Simulation summary

orthorhombic Ba6Ag5Au [Cmmm, #65] was studied in DFT (r2SCAN), where its conventional cell volume equals 804.7 Å³ and its number of formula units Z equals 2.

In6S7 [P21/m] was studied in DFT (r2SCAN), where its unit cell volume (Z = 2) equals 610.0 Å³.

Within DFT-PBEsol, orthorhombic SnGeO4 [Pnc2, #30] is found to have a conventional cell volume (12 atoms) of 126.9 Å³ and a volume per atom of 10.58 Å³.

orthorhombic Sc4P3S [Cmmm, #65] was studied in DFT (r2SCAN), where its volume of the unit cell equals 296.2 Å³ and its number of formula units Z equals 2.

monoclinic Na2YBiTeSe3 [Pm, #6] was studied in hybrid DFT (HSE06), where its unit cell volume (Z = 1) equals 222.9 Å³ and its volume per atom equals 27.87 Å³.

tetragonal RhGa3 [P4_2/mnm, #136] was studied in DFT (r2SCAN), where its unit-cell volume (16 atoms) equals 276.5 Å³ and its volume per atom equals 17.28 Å³.

Within DFT-PBEsol, Zr2Nb2WC5 [R-3m] is found to have a unit cell volume (hexagonal axes) of 346.2 Å³ and a number of atoms in the cell of 30.

triclinic Ag16BiAl15Se8S24 [P1, #1] was studied in r²SCANh, where its unit cell volume equals 1430 Å³ and its number of atoms in the cell equals 64.

Within DFT (r2SCAN), tetragonal Fe5Si [P4/mmm, #123] is found to have a cell volume (Z = 1) of 69.17 Å³.

Within r²SCAN+U, Sr2TiReO6 [P4/m] is found to have a unit-cell volume (Z = 1) of 122.3 Å³ and a volume per atom of 12.23 Å³.

Mg2IrTcO6 [P-1] was studied in DFT (r2SCAN), where its volume of the unit cell (20 atoms) equals 210.8 Å³.

tetragonal copper vanadium telluride [P-42m, #111] was studied in r²SCAN+rVV10, where its volume of the unit cell (Z = 1) equals 196.4 Å³.

Within r²SCAN+rVV10, AuAlTe2 [Ibam] is found to have a volume of the conventional unit cell (16 atoms) of 468.2 Å³.

MgHg2ZnS4 [R3m] was studied in hybrid DFT (HSE06), where its unit-cell volume (hexagonal axes) equals 565.5 Å³ and its number of atoms in the cell equals 24.

Within DFT (r2SCAN), tetragonal HfTa2Mn3 [P4/mmm, #123] is found to have a volume of the unit cell of 87.36 Å³ and a number of formula units Z of 1.

Within r²SCAN+U, orthorhombic Ba5Mn5O14 [Ama2, #40] is found to have a unit cell volume (Z = 4) of 1321 Å³ and a volume per atom of 13.76 Å³.

Within DFT (r2SCAN), tetragonal Mo2Co [I4/mcm, #140] is found to have a unit cell volume (12 atoms) of 165.9 Å³ and a volume per atom of 13.83 Å³.

Mn2PtAg5B2 [Pmmn] was studied in DFT (r2SCAN), where its volume of the conventional unit cell equals 274.0 Å³, its number of formula units Z equals 2 and its volume per atom equals 13.70 Å³.

Within hybrid DFT (HSE06), LuBiO [P4/nmm] is found to have a volume of the conventional unit cell (Z = 2) of 131.4 Å³ and a volume per atom of 21.90 Å³.

Within hybrid DFT (HSE06), trigonal KNaSO4 [P-3m1, #164] is found to have a unit cell volume of 199.5 Å³, a number of formula units Z of 2 and a volume per atom of 14.25 Å³.

Within DFT-PBE, CsAgF3 perovskite [I4/mcm] is found to have a volume of the conventional unit cell of 379.1 Å³ and a number of atoms in the cell of 20.

cubic LiHfPdTl [F-43m, #216] was studied in r²SCAN+rVV10, where its unit cell volume equals 272.3 Å³, its number of atoms in the cell equals 16 and its volume per atom equals 17.02 Å³.

tetragonal ZrTa7 [P4/mmm, #123] was studied in PET-OMat-S (machine-learned potential), where its unit cell volume (8 atoms) equals 150.0 Å³.

monoclinic LiV2O6H [C2/c, #15] was studied in DFT (r2SCAN), where its volume of the unit cell (40 atoms) equals 484.8 Å³.